Simulation summary

FeKNaO10Si4 (space group No. 2), (01-1) surface plane, O termination above Fe
functional: r2SCAN+U
unoccupied surface-state depth (E_c − E_ss): 0.45 eV
directionally averaged tensile surface stress: 0.6 N/m